Calculated properties

Formula  Space group  Method  Result
GeSnO4  C2  optB88-vdW  volume of the conventional unit cell 412.3 Å³; number of atoms in the cell 24; volume per atom 17.18 Å³
CdZn7S6Te2  P3m1  PET-OMAD-S (machine-learned potential)  volume of the conventional unit cell 351.6 Å³; number of formula units Z 1
AlB3Sb4  C2/m  rVV10  volume of the conventional unit cell (32 atoms) 687.6 Å³
Sc3AlO6  Cm  PBE  volume of the conventional unit cell (Z = 2) 231.2 Å³; volume per atom 11.56 Å³
O1-NiO2  P-3m1  LDA  volume of the conventional unit cell 27.20 Å³; number of atoms in the cell 3
Ba2InAlO5  Imma  MACE-MPA-0 (machine-learned potential)  volume of the conventional unit cell 571.8 Å³; number of formula units Z 4
Zn3BeS4  R3m  r2SCAN+rVV10  volume of the conventional unit cell (hexagonal axes) 434.4 Å³; number of atoms in the cell 24; volume per atom 18.10 Å³
La3Y3Zn3Mg2Al  Imm2  PBEsol  volume of the conventional unit cell (Z = 2) 603.7 Å³
BaBi5  C2/m  vdW-DF3-opt2  volume of the conventional unit cell (12 atoms) 410.9 Å³; volume per atom 34.24 Å³
L10 TiIr  -  r2SCAN  volume of the conventional unit cell 29.74 Å³; number of atoms in the cell 2
CsPuSnTe3  P21/m  r2SCAN+rVV10  volume of the conventional unit cell (Z = 2) 495.2 Å³; volume per atom 41.27 Å³
Co7As4  Amm2  r2SCAN  volume of the conventional unit cell (Z = 2) 273.0 Å³; volume per atom 12.41 Å³
anglesite (PbSO4)  -  r2SCAN  volume of the conventional unit cell (24 atoms) 319.9 Å³; volume per atom 13.33 Å³
LiNi2Br6  C2/m  r2SCAN+U+rVV10  volume of the conventional unit cell (Z = 2) 420.3 Å³
RhAsSe  P213  r2SCAN  volume of the conventional unit cell 212.7 Å³; number of atoms in the cell 12
In3GaO6  R32  r2SCAN+D3(BJ)-ATM  volume of the conventional unit cell (hexagonal axes) 713.4 Å³; number of atoms in the cell 60